DFT results

* BaIrCu2 (space group R3m): r2SCAN real part of the dielectric function at 633 nm 2.4, optical dielectric constant (imaginary part, 633 nm) 15
* amorphous C57Si27H16 at 2.452 g/cm³: r2SCAN+rVV10 (remark: a learned potential made the glass; this method failed its lab check; its conductivities tend to be low) harmonic (Allen-Feldman) thermal conductivity at 600 K 1.21 W/mK
* Ti2W (space group I4/mmm), +1.5% biaxial strain parallel to (001): r2SCAN (remark: without LO-TO splitting) highest phonon wavenumber at q = 0 (without LO–TO splitting) 282 cm⁻¹
* In2SiO5 (space group Pnnm): r2SCAN shifted to the HSE06 gap direct optical absorption onset E_onset at 1 μm⁻¹ 4.12 eV, calculated absorption onset energy minus bandgap 0.28 eV, direct optical absorption onset E_onset at 10 μm⁻¹ 5.55 eV, direct optical absorption coefficient α at λ = 589 nm 0.00 per μm, photovoltaic efficiency limit of a 0.5 μm film from direct optical transitions 0.0 %
* amorphous MgAl2O4, Cl on O's site, mean over sites: HSE06 (remark: this method missed its lab check; a learned potential made the glass; only 1 of 6 sites gave a value) 0 → -1 charge transition level above the valence band top, atoms fixed in the relaxed structure of charge state 0 5.28 eV, 0 → -1 charge transition level below the conduction band bottom, atoms fixed in the relaxed structure of charge state 0 -0.27 eV
* GeSi2S6 (space group C2/c): r2SCAN shear elastic modulus 20.3 GPa, tensile modulus 49.2 GPa, Poisson's ratio ν 0.21, mass per unit volume 2.59 g/cm³, B 27.7 GPa, universal anisotropy factor A_U 1.4
* NHS2O4Cl2 (space group P21/c): r2SCAN+rVV10 shifted to the HSE06 gap direct optical absorption onset E_onset at 1 μm⁻¹ 6.08 eV, calculated absorption onset energy minus bandgap 0.13 eV, direct optical absorption onset E_onset at 10 μm⁻¹ 6.54 eV, direct optical absorption coefficient α at λ = 589 nm 0.00 per μm, photovoltaic efficiency limit of a 0.5 μm film from direct optical transitions 0.0 %
* ordered Sn0.5Ge0.5S0.25Se0.75 (space group Pm), +1% biaxial strain parallel to (001): HSE06 calculated bandgap energy 1.23 eV
* cristobalite-like GeSe2 (space group I-42d), point defect v(Se): HSE06 (2+/0) charge transition level above the VBM 0.33 eV, (2+/0) charge transition level below the CBM 2.13 eV, acceptor ionization energy (0/-) 1.58 eV, (0/-) charge transition level below the CBM 0.88 eV, (-/2-) charge transition level above the VBM 1.65 eV, (-/2-) charge transition level below the CBM 0.81 eV
* V4MnRu3 (space group P4/mmm): r2SCAN + SOC magnetic polarization J (spin only) 0.21 T
* BaPdS2 (space group Cmcm): r2SCAN + SOC (remark: The undoped crystal's own electrons and holes change the coefficient by 10 μV/K or more up to 10¹⁸ per cm³ at 300 K, up to 10¹⁹ at 600 K and up to 10²⁰ at 900 K, and the second set's often at heavier doping and lower temperature too. Those values, of which some even have their sign reversed, hang on the gap, and on giving electrons and holes the same relaxation time. r2SCAN usually makes a gap too narrow. HSE06 gives these bands a gap of 1.19 eV) Seebeck tensor component S_cc at 300 K without doping 4 uV/K, Seebeck tensor component S_cc at 600 K without doping 11 uV/K, Seebeck tensor component S_cc at 900 K without doping -6 uV/K
* Sr2NiO4 (space group Fd-3m): r2SCAN+U V/N 15.3 A^3/atom
* CrTaS4 (space group P2/m): r2SCAN+rVV10 Cr 3d projected DOS at the Fermi level (states/eV per Cr atom) 0.021, Ta 5d projected DOS at the Fermi level (states/eV per Ta atom) 0.058, S 3p projected DOS at the Fermi level (states/eV per S atom) 0.045
* SrCd2As2 (space group P-3m1): r2SCAN + SOC (remark: The undoped crystal's own electrons and holes change the coefficient by 10 μV/K or more up to 10¹⁸ per cm³ at 900 K, and the second set's often at heavier doping and lower temperature too. Those values hang on the gap, and on giving electrons and holes the same relaxation time. r2SCAN usually makes a gap too narrow. HSE06 gives these bands a gap of 0.84 eV) intrinsic electrical conductivity divided by the relaxation time at 600 K 0.0050 ×10¹⁸ per Ω m s, intrinsic electrical conductivity divided by the relaxation time at 900 K 0.086 ×10¹⁸ per Ω m s
* film of Zn(0001) (P63/mmc) on Sr3GeO(010) (Pnma): r2SCAN+rVV10 with HSE06 band edges (remark: this method failed a lab check: a barrier's change between two metals on one substrate) Schottky barrier Φ_n 0.81 eV, Schottky barrier Φ_p -0.15 eV
* TaReSi (space group P31m), point defect v(Si)^× (9-fold site), 27-atom simulation cell: vdW-DF3-opt2 density of states within about 0.4 eV of the Fermi energy 0.442 states/eV per atom
* Ba3AlSb2O9 (space group P-3m1), point defect S(O) (next to 2 Sb), sublattice concentration 1/18: r2SCAN density of states within about 0.4 eV of the Fermi energy 0.065 states/eV per atom
* CuScGaPN4 (space group I-4): HSE06 calculated E_g (direct) 3.74 eV, calculated band-gap energy (incl. SOC) 2.76 eV
* BaCo2Ga5 (space group Immm), (100) surface, 6.1 Å film: r2SCAN γ_surf 1.09 J/m^2
* wurtzstannite Cu2ZnSiSe4, +1% biaxial strain parallel to (010): HSE06 calculated minimum vertical band gap 1.655 eV, strain energy 1.488 meV/atom, mean biaxial stress (tension positive) 1.168 GPa; vs experiment: unstrained Cu2ZnSiSe4 (wurtz-stannite, Pmn21): smallest direct gap = 2.35 eV (300 K)
* Ca3La2Si4 (space group P21/c): r2SCAN C11 101 GPa, C12 37.8 GPa, C13 34.8 GPa, C22 101 GPa, C23 32.9 GPa, C33 80.8 GPa
* amorphous gallium-germanium-selenium (17 at.% Ga, 23 at.% Ge and 60 at.% Se): r2SCAN+rVV10 (remark: a learned potential made the glass) average Ga Born effective charge Z* 2.47 e, average Ge Born effective charge Z* 2.37 e, average Se Born effective charge Z* -1.61 e
* C12H8Cl2MnN4 (space group P21/c): r2SCAN+rVV10 maximum local spin magnetic moment μ_spin within a sphere 4.28 μ_B, energy difference E_non-AM − E_AM between the most stable non-altermagnetic and altermagnetic orders -3.9 meV per magnetic atom
* RbLi6(BO3)2F (space group Pnma), at 300 kelvin: r2SCAN median mean free path of heat-carrying phonons 4.5 nm, median group velocity of heat-carrying phonons 2.2 km s⁻¹, median phonon scattering time for heat-carrying modes 1.9 ps
* Co5Ni (space group P-3m1), double counting: fixed, bands: r2scan, kelvin: 600: r2SCAN+DMFT at 600 K with a fixed double counting, paramagnetic paramagnetic DMFT band gap 0.0 eV, maximum persistent local moment μ_loc (one Cartesian component, paramagnetic DMFT) 0.98 μ_B, largest single-axis instantaneous local moment from dynamical mean-field theory 1.64 μ_B
* Tl2SnO3 (space group Pnma), neutral Tl vacancy (4-fold site), 48-atom cell, from the pure elements: PET-OMat-S (machine-learned potential) formation energy 1.02 eV
* BeMnSi2O6 (space group C2/c): HSE06 calculated bandgap energy 5.08 eV
* Pr2Ti2O5S2 (space group I4/mmm): HSE06 optical dielectric constant 5.65, refractive index 2.38, birefringence δ 0.008, reflectivity below the band gap 0.166, α_el 25.4 Å³ per formula unit
* CoAgSn4 (space group C2/c): r2SCAN bare plasma frequency ω_pl 3.67 eV, rms band velocity at the Fermi level 5.11 ×10⁵ m/s, ρλ 21.0 ×10⁻¹⁶ Ω m², lowest plasma frequency ω_p 3.05 eV, plasma frequency along the direction where it is highest 4.20 eV, ρλ along the most favorable axis 16.0 ×10⁻¹⁶ Ω m²
* Ca2MgPtO6 (space group P21/c), at 600 kelvin: r2SCAN cubic anharmonic force as a percentage of the harmonic force at classical thermal displacements 22, four-phonon share of heat-carrying phonon scattering in per cent 12, off-diagonal contribution to lattice thermal conductivity in percent 20
* AgBGeO4 (space group I-4): PBEsol elastic tensor component C33 119.4 GPa, elastic tensor component C44 45.26 GPa, Hill-averaged Poisson ratio 0.330, polycrystalline longitudinal sound velocity 5.422 km s⁻¹, v_t (polycrystal) 2.732 km s⁻¹, Debye temperature from elastic constants 403.7 K
* GaMoO3 (space group R-3): r2SCAN+U magnetization M 0.00 μB per atom